Computed values

We ran r2SCAN+rVV10 on ZnIn2S4 in R3m and found that its hole mass (in the ab plane) is 0.54 m_e.
We ran r2SCAN+U on Na₂CoTeO₆ in Cc and found that its hole mass (along b) is 14 m_e and its hole mass (along a) is 25 m_e.
When FrB₃H₈ in Cmcm is calculated with r2SCAN+rVV10, the hole mass (along c) is 1.4 m_e, the hole mass (along a) is 4.7 m_e and the hole mass (along b) is 27 m_e.
When Li₅PtO₄ in P1̄ is calculated with r2SCAN, the hole mass (at 7° from [10−1]) is 2.4 m_e, the hole mass (at 22° from [101]) is 3.8 m_e and the hole mass (at 10° from the normal to the ac plane) is 7.0 m_e.
When Rb₂NaAlAs₂ in Ibam is calculated with r2SCAN+rVV10, the hole mass (along c) is 0.97 m_e, the hole mass (along a) is 2.3 m_e and the hole mass (along b) is 41 m_e.
When Rb₂UBr₅F in Cm is calculated with r2SCAN+U, the hole mass (along b) is 5.4 m_e, the hole mass (at 21° from [101]) is 13 m_e and the hole mass (at 12° from [10−1]) is 31 m_e.
When CaCuCo₂F₈ in Cmmm is calculated with r2SCAN+U, the hole mass (along b) is 2.7 m_e.
When Ag₂CuPtO₄ in P2/m is calculated with r2SCAN, the hole mass (along b) is 1.6 m_e, the hole mass (along a) is 1.6 m_e and the hole mass (normal to the ab plane) is 6.3 m_e.
We ran r2SCAN+rVV10 on KBeGaCl4 in P21/m and found that its hole mass (along b) is 1.1 m_e, its hole mass (along [101]) is 2.5 m_e and its hole mass (at 20° from [10−1]) is 19 m_e.
When C₁₅H₁₅Cl₅Cu₅N₃S₃ in Cm is calculated with r2SCAN+rVV10, the hole mass (along c) is 1.5 m_e and the hole mass (normal to the bc plane) is 27 m_e.
When KNaCa₂Cl₆ in R3 is calculated with r2SCAN+rVV10, the hole mass (in the ab plane) is 8.1 m_e and the hole mass (along c) is 6.7 m_e.
When BaCdBe₂Cl₈ in R3̄ is calculated with r2SCAN, the hole mass (in the ab plane) is 7.3 m_e and the hole mass (along c) is 5.8 m_e.